Calculated properties

r²SCAN+rVV10 shifted to the HSE06 gap run on monoclinic Hf1 Pb1 Rb2 Te4 (P2/m) finished: refractive index at 589 nm (nearly perpendicular to the ab plane) = 2.95, refractive index at 589 nm (along b) = 3.92, refractive index at 589 nm (at 3° from a) = 5.58